DFT results

Formula  Space group  Functional  Sc 3d orbital occupancy per atom  Normalized first moment of the occupied Sc 3d projected density of states about EF [eV]  Rh 4d orbital occupancy per atom  Normalized first moment of the occupied Rh 4d projected density of states about EF [eV]  Pt 5d orbital occupancy per atom  Normalized first moment of the occupied Pt 5d projected density of states about EF [eV]
Sc4Rh2Pt  R-3m  DFT-r2SCAN  1.8  -2.15  8.5  -2.67  9.0  -3.99